- tetragonal Hf2Ba3O5S2 [#139], conduction electrons: r2SCAN + SOC thermopower S with 1e+18 carriers/cm³ at 600 K -626 μV K⁻¹, thermopower S with 1e+19 carriers/cm³ at 600 K -428 μV K⁻¹, thermopower S with 1e+20 carriers/cm³ at 600 K -234 μV K⁻¹, thermopower S with 1e+21 carriers/cm³ at 600 K -82 μV K⁻¹